- CaGa2Se4 (I422): PET-OMAD-S (machine-learned potential) lowest optical phonon at the zone centre (negative if imaginary) 64.87 cm⁻¹
- NiP4O12 (C2/c): r2SCAN+U nearest neighbours (P–O) 1.47 Å, nearest neighbours (Ni–O) 1.89 Å
- Rb2SnBr3Cl (Immm): r2SCAN + SOC valence spin splitting 0.00 meV, valence spin splitting coefficient α 0.00 eV Å, conduction spin splitting 0.00 meV, conduction spin splitting coefficient α 0.00 eV Å
- Ir(111) coating on rock salt-type NaCl(001): r2SCAN+rVV10 (remark: this method failed a lab check: a work of adhesion's change between two substrates) work of separation 0.48 J/m², work of adhesion (at most twice the metal's surface energy) 0.48 J/m², contact angle 147 degrees